Calculated properties

TcHfH (space group P4/nmm, tetragonal), spin polarisation off | DFT-r2SCAN | crystal density: 12.10 g/cc | DOS at E_F: 0.525 per eV per atom
B₂PSb (space group R3m, rhombohedral), +3% biaxial strain parallel to (0001) | rev-vdW-DF2 | calculated E_g: 0.62 eV
SnP₂S₆ (space group R3, rhombohedral) | r2SCAN+rVV10 | atomic volume: 22.6 Å^3/atom
Ba8Ti3SiS16 (space group Pm) | DFT-r2SCAN | magnetic moment: 0.00 μB/atom